DFT results

Q: What does HSE06 give for Bi2 O7 Te2 [C2/m]?
A: The conventional cell volume is 387.5 Å³ and the number of atoms in the cell is 22.

Task: estimate the r²SCAN+rVV10 result for Pr3Si2O7Cl3 [P21].
Answer: unit cell volume 475.5 Å³ and number of atoms in the cell 30

Task: estimate the GGA-PBEsol result for Cu2 Lu1 Si2 [I4/mmm].
Answer: unit-cell volume (10 atoms) 147.7 Å³ and volume per atom 14.77 Å³

Task: estimate the PET-OMAD-S (machine-learned potential) result for Li8Si [I4/mmm].
Answer: unit-cell volume 309.2 Å³ and number of formula units Z 2

Q: What does GGA-PBE give for Be3 La2 Sb4 [P-6m2]?
A: The unit cell volume (9 atoms) is 266.9 Å³ and the volume per atom is 29.65 Å³.

Task: estimate the LDA result for Mg4 Se5 Zn1 [R-3m].
Answer: conventional cell volume (hexagonal axes) 591.4 Å³ and number of formula units Z 3

Task: estimate the GGA-PBE result for Ga2AlN3 [I-4m2].
Answer: unit cell volume 136.9 Å³, number of formula units Z 2 and volume per atom 11.40 Å³

Task: estimate the SCAN+rVV10 result for Ca2 F2 Ge1 Te2 [P-4m2].
Answer: conventional cell volume 162.1 Å³ and number of formula units Z 1

Task: estimate the r²SCAN result for Mg2VO4 [Fd-3m].
Answer: volume of the unit cell 577.4 Å³ and number of atoms in the cell 56

Task: estimate the LDA result for In2 S1 Se1 [P-6m2].
Answer: volume of the unit cell 211.5 Å³, number of formula units Z 2 and volume per atom 26.43 Å³

Q: What does PET-OMat-S (machine-learned potential) give for cristobalite-type boron arsenate?
A: The unit cell volume is 144.4 Å³ and the number of atoms in the cell is 12.

Q: What does r²SCAN give for Al1 As6 In1 Sc2 Y2 [P2/m]?
A: The unit-cell volume is 265.9 Å³, the number of atoms in the cell is 12 and the volume per atom is 22.16 Å³.

Task: estimate the r²SCAN result for Ca6 F1 N1 Si2 [Fm-3m].
Answer: unit cell volume (Z = 4) 864.0 Å³ and volume per atom 21.60 Å³

Q: What does SCAN give for Co2ZrSi2 [I4/mmm]?
A: The unit cell volume is 131.4 Å³ and the number of formula units Z is 2.

Task: estimate the r²SCAN result for Pd8As2Te [C2/m].
Answer: unit cell volume (Z = 2) 354.6 Å³

Task: estimate the r²SCAN result for Cl3 I1 Na2 [C2/m].
Answer: volume of the unit cell 325.4 Å³ and number of atoms in the cell 12

Task: estimate the PBE+D3(BJ) result for VS2 (vanadium(IV) sulfide) [P-3m1].
Answer: volume of the conventional unit cell 47.88 Å³, number of formula units Z 1 and volume per atom 15.96 Å³

Q: What does r²SCAN give for Eu1 O3 Se1 [Ama2]?
A: The volume of the conventional unit cell (Z = 4) is 300.8 Å³.

Task: estimate the GGA-PBEsol result for Cd1 Ge1 Mg1 O6 Zr1 [R3].
Answer: conventional cell volume (hexagonal axes) 334.6 Å³ and number of atoms in the cell 30

Task: estimate the rVV10 result for C8H10ClN3O [P-1].
Answer: unit cell volume 457.0 Å³ and number of formula units Z 2

Q: What does r²SCAN give for Cr1 Mo16 W15 [F-43m]?
A: The cell volume is 2001 Å³ and the number of formula units Z is 4.

Q: What does r²SCAN+rVV10 give for Sc6SbS4 [Cmcm]?
A: The conventional cell volume (44 atoms) is 844.4 Å³.

Task: estimate the r²SCAN result for Cd1 Mn1 S2 [P3m1].
Answer: unit-cell volume 93.88 Å³ and number of formula units Z 1

Task: estimate the r²SCAN+rVV10 result for Se4 Ta1 Ti1 [P2/m].
Answer: cell volume (6 atoms) 136.1 Å³